Computed values

| Formula | Space group | Functional | Result |
|---|---|---|---|
| NdTb3S6 (neodymium terbium sulfide) | P2_1/m | r²SCAN shifted to the HSE06 gap | real part of the refractive index at 589 nm with the electric field 4° off the a axis 2.66; index of refraction along b at a wavelength of 589 nm 2.69; index of refraction at 589 nm almost perpendicular to the ab-plane 2.70 |
| CeAgCl5 (cerium silver chloride) | C2/c | r²SCAN+rVV10 shifted to the HSE06 gap | real part of the refractive index at 589 nm with the electric field 51° off the a axis 2.15; refractive index n for 589 nm light polarised at 33° to the c axis 2.45; index of refraction along b at a wavelength of 589 nm 2.56 |
| PbMnCl4 | I41/amd | r²SCAN+U+rVV10 shifted to the HSE06 gap | ordinary-ray index of refraction at a wavelength of 589 nm 1.93; nc(589 nm) 1.94 |
| Sb7O5F11 | C2 | r²SCAN shifted to the HSE06 gap | index of refraction along b at a wavelength of 589 nm 1.84; real part of the refractive index at 589 nm with the electric field 12° off the a axis 1.88; refractive index n for 589 nm light polarised at 26° to the c axis 1.99 |
| Rb2PdTe2 (rubidium palladium telluride) | Immm | r²SCAN+rVV10 shifted to the HSE06 gap | refractive index along the a axis at 589 nm 4.41; index of refraction along b at a wavelength of 589 nm 3.20; nc(589 nm) 2.20 |
| LiMnIn2Br5 (lithium manganese indium bromide) | Cmc2_1 | r²SCAN+U+rVV10 shifted to the HSE06 gap | refractive index along the a axis at 589 nm 2.40; index of refraction along b at a wavelength of 589 nm 2.32; nc(589 nm) 2.30 |
| Rb3LiPu2Se6 (rubidium lithium plutonium selenide) | C2/m | r²SCAN+rVV10 shifted to the HSE06 gap | refractive index along the a axis at 589 nm 2.73; index of refraction along b at a wavelength of 589 nm 2.74; index of refraction at 589 nm for light polarized perpendicular to the ab-plane 2.37 |
| C7H8N2O3S | P-1 | r²SCAN+rVV10 shifted to the HSE06 gap | real part of the refractive index at 589 nm with the electric field 35° off the a axis 1.55; index of refraction at 44° to the b-axis for a wavelength of 589 nm 1.93; refractive index n for 589 nm light polarised at 35° to the c axis 2.24 |
| HoCuS2 (holmium copper sulfide) | Pnma | r²SCAN shifted to the HSE06 gap | refractive index along the a axis at 589 nm 2.67; index of refraction along b at a wavelength of 589 nm 2.84; nc(589 nm) 2.85 |
| ordered Rb1.5K0.5F3 | C2/m | r²SCAN shifted to the HSE06 gap | real part of the refractive index at 589 nm with the electric field 56° off the a axis 1.35; refractive index n for 589 nm light polarised at 15° to the c axis 1.36; index of refraction along b at a wavelength of 589 nm 1.64 |
| ordered Hg0.5Zn0.5Se | Cm | r²SCAN+rVV10 shifted to the HSE06 gap | index of refraction along b at a wavelength of 589 nm 2.96; refractive index along the a axis at 589 nm 2.97; index of refraction at 589 nm for light polarized perpendicular to the ab-plane 3.05 |
| KTl2SbCl6 | R3 | r²SCAN+rVV10 shifted to the HSE06 gap | ordinary-ray index of refraction at a wavelength of 589 nm 2.04; nc(589 nm) 2.00 |
| yttrium metaphosphate | C222_1 | r²SCAN shifted to the HSE06 gap | refractive index along the a axis at 589 nm 1.65; index of refraction along b at a wavelength of 589 nm 1.64; nc(589 nm) 1.61 |
| NiFeTeO6 | P4_2nm | r²SCAN+U shifted to the HSE06 gap | ordinary-ray index of refraction at a wavelength of 589 nm 1.07; nc(589 nm) 0.55 |
| MgTaVO6 (magnesium tantalum vanadium oxide) | P4_2nm | r²SCAN shifted to the HSE06 gap | ordinary-ray index of refraction at a wavelength of 589 nm 2.75; nc(589 nm) 2.78 |
| Cs13Nb2In6As10 | P-1 | r²SCAN+rVV10 shifted to the HSE06 gap | refractive index n for 589 nm light polarised at 38° to the c axis 2.95; index of refraction at 53° to the b-axis for a wavelength of 589 nm 3.15; real part of the refractive index at 589 nm with the electric field 41° off the a axis 3.74 |
| AlTeBr | C2/m | r²SCAN+rVV10 shifted to the HSE06 gap | refractive index n for 589 nm light polarised at 36° to the c axis 2.21; real part of the refractive index at 589 nm with the electric field 39° off the a axis 2.27; index of refraction along b at a wavelength of 589 nm 2.41 |
| FeInAlF6 (iron indium aluminum fluoride) | C2 | r²SCAN+U shifted to the HSE06 gap | nc(589 nm) 1.59; index of refraction along b at a wavelength of 589 nm 1.61; refractive index along the a axis at 589 nm 1.61 |
| actinium oxybromide | P4/nmm | r²SCAN shifted to the HSE06 gap | ordinary-ray index of refraction at a wavelength of 589 nm 2.04; nc(589 nm) 2.01 |
| Ag25Bi3O18 (silver bismuth oxide) | P-3 | r²SCAN shifted to the HSE06 gap | ordinary-ray index of refraction at a wavelength of 589 nm 2.60; nc(589 nm) 2.84 |
| Tl3Mn2PaTe6 (thallium manganese protactinium telluride) | C2/m | r²SCAN+rVV10 shifted to the HSE06 gap | refractive index at 589 nm nearly parallel to a* 3.20; index of refraction along b at a wavelength of 589 nm 3.31; refractive index n for 589 nm light polarised at 8° to the c axis 3.83 |
| C16H12CdCl2N4O2 | C2/c | r²SCAN+rVV10 shifted to the HSE06 gap | index of refraction along b at a wavelength of 589 nm 1.68; refractive index along the a axis at 589 nm 1.93; index of refraction at 589 nm for light polarized perpendicular to the ab-plane 2.13 |
| Ag5GeO4 | P2_1/c | r²SCAN shifted to the HSE06 gap | real part of the refractive index at 589 nm with the electric field 20° off the a axis 2.92; index of refraction along b at a wavelength of 589 nm 3.14; refractive index n for 589 nm light polarised at 54° to the c axis 3.38 |
| Rb2AgBrF8 | Immm | r²SCAN shifted to the HSE06 gap | refractive index along the a axis at 589 nm 1.43; index of refraction along b at a wavelength of 589 nm 1.81; nc(589 nm) 1.84 |
| Li4FeIrO6 (lithium iron iridium oxide) | C2 | r²SCAN+U shifted to the HSE06 gap | index of refraction along b at a wavelength of 589 nm 0.13; real part of the refractive index at 589 nm with the electric field 9° off the a axis 0.75; index of refraction at 589 nm almost perpendicular to the ab-plane 2.37 |
| C16H8I2N2O2 | P2_1/c | r²SCAN+rVV10 shifted to the HSE06 gap | real part of the refractive index at 589 nm with the electric field 33° off the a axis 0.00; index of refraction along b at a wavelength of 589 nm 1.86; refractive index n for 589 nm light polarised at 40° to the c axis 2.05 |
| stannous tungstate | Pnna | r²SCAN shifted to the HSE06 gap | refractive index along the a axis at 589 nm 2.63; index of refraction along b at a wavelength of 589 nm 2.97; nc(589 nm) 2.66 |
| CuPdF4 (copper palladium fluoride) | P2_1/c | r²SCAN shifted to the HSE06 gap | nc(589 nm) 1.86; index of refraction along b at a wavelength of 589 nm 1.97; n(589 nm) for E ⊥ bc 2.08 |
| La6OsO12 | R-3 | r²SCAN shifted to the HSE06 gap | ordinary-ray index of refraction at a wavelength of 589 nm 2.20; nc(589 nm) 2.14 |
| C24H32N6NiO12 | P-1 | r²SCAN+rVV10 shifted to the HSE06 gap | index of refraction at 42° to the b-axis for a wavelength of 589 nm 1.55; real part of the refractive index at 589 nm with the electric field 34° off the a axis 1.73; refractive index n for 589 nm light polarised at 32° to the c axis 1.78 |
| RbFe2S3 | Cmcm | r²SCAN shifted to the HSE06 gap | refractive index along the a axis at 589 nm 2.86; index of refraction along b at a wavelength of 589 nm 2.31; nc(589 nm) 2.94 |
| In2Nb3F9 (indium niobium fluoride) | C2/m | r²SCAN shifted to the HSE06 gap | index of refraction along b at a wavelength of 589 nm 4.64; refractive index at 589 nm nearly parallel to a* 5.63; refractive index n for 589 nm light polarised at 6° to the c axis 5.43 |